Within GGA-PBEsol, Cd2HgSeS2 [Imm2, orthorhombic] (remark: doubtful: it relaxed to a cell whose proportions differ from the given one's by over 8%) is found to have a conventional cell volume (Z = 2) of 312.2 Å³.
Within GGA-PBEsol, Rb2CuVS4 [Fddd, orthorhombic] is found to have a unit cell volume of 1649 Å³ and a number of formula units Z of 8.
HfTaMn3Co5Sb5 [Imm2, orthorhombic] was studied in r²SCAN, where its unit-cell volume equals 518.1 Å³ and its number of formula units Z equals 2.
Within HSE, BaAu2SnS4 [I222, orthorhombic] is found to have a unit cell volume of 435.5 Å³ and a number of formula units Z of 2.
Within r²SCAN, Pb2F2ClBr [P4mm, tetragonal] is found to have a unit cell volume of 129.0 Å³ and a number of atoms in the cell of 6.
Within SevenNet-l3i5 (machine-learned potential), Hf2ZrTiO8 [Pmm2, orthorhombic] is found to have a unit-cell volume of 134.7 Å³, a number of formula units Z of 1 and a volume per atom of 11.23 Å³.
YbCl2 [P-3m1] was studied in r²SCAN+D3(BJ), where its cell volume V equals 81.38 Å³ and its number of formula units Z equals 1.
BaGa2SnS6 [P1, triclinic] was studied in r²SCAN+rVV10, where its conventional cell volume (10 atoms) equals 241.5 Å³.
Ga3AlSbAs3 [Pm, monoclinic] was studied in HISS, where its unit cell volume equals 191.2 Å³, its number of formula units Z equals 1 and its volume per atom equals 23.90 Å³.
Within GGA-PBE, MgPt [P213] is found to have a conventional cell volume (8 atoms) of 131.8 Å³.
CrWPt2 [C2/m, monoclinic] was studied in r²SCAN (remark: doubtful), where its unit cell volume equals 119.2 Å³ and its number of formula units Z equals 2.
LaGa2 [P6/mmm, hexagonal] was studied in MACE-MPA-0 (machine-learned potential), where its cell volume V (3 atoms) equals 72.55 Å³ and its volume per atom equals 24.18 Å³.
Within GGA-PBEsol, W5Al2CN2 [R-3m] is found to have a cell volume (hexagonal axes, Z = 3) of 365.8 Å³.
KLi2BAs2 [I4/mmm, tetragonal] was studied in r²SCAN, where its unit cell volume equals 269.0 Å³, its number of formula units Z equals 2 and its volume per atom equals 22.42 Å³.
Cs2TiF2Br4 [C2/m] was studied in LDA, where its conventional cell volume equals 508.9 Å³ and its number of formula units Z equals 2.
Within PET-OMAD-S (machine-learned potential), Cd3IrAu2 [P4/mmm] is found to have a cell volume of 104.9 Å³ and a number of atoms in the cell of 6.
Sm4GaSbS9 [Aea2] was studied in HSE, where its conventional cell volume (Z = 8) equals 2754 Å³ and its volume per atom equals 22.95 Å³.
EuAuIn4 [Cmcm, orthorhombic] was studied in r²SCAN, where its cell volume (24 atoms) equals 597.8 Å³.
Ca2Bi [I4/mmm, tetragonal] was studied in r²SCAN+rVV10, where its unit cell volume (12 atoms) equals 391.2 Å³.
Within r²SCAN+U, Cr3O5 [C2/c, monoclinic] is found to have a volume of the conventional unit cell of 316.2 Å³ and a number of formula units Z of 4.
ordered MgTe0.75Se0.25 [Amm2, orthorhombic] was studied in PET-OMAD-S (machine-learned potential), where its volume of the conventional unit cell equals 524.3 Å³ and its number of atoms in the cell equals 16.
GdPd4 [I4/m, tetragonal] was studied in r²SCAN, where its cell volume V equals 171.0 Å³ and its number of formula units Z equals 2.
BNbO4 [F-43m, cubic] was studied in r²SCAN, where its unit cell volume (Z = 4) equals 439.0 Å³.
Nb4Cu [Fmmm, orthorhombic] was studied in GGA-PBEsol, where its unit-cell volume equals 327.6 Å³, its number of formula units Z equals 4 and its volume per atom equals 16.38 Å³.